DFT results

At the MS-B86bl level, Zr3Hf2TiGeSi2 in Amm2, No. 38 (remark: doubtful: it includes the strain energy of another functional's geometry) shows an excess enthalpy over a mechanical mixture of P-62m Zr3Ti3GeSi2 and P-62m Zr3Hf3GeSi2 of 4.538 meV/atom.